First-principles data

Calculations on Ag1 F6 Fe1 K1 (#82) (couplings: orders-hse06, transition: Néel, kelvin: 300) with UppASD on a fit to orders in HSE06 yield a frequency of the highest magnons at 300 K of 60.4 THz, a width of the highest magnons' line at 300 K of 6.0 THz and a Néel temperature that the spin dynamics takes of 567 K.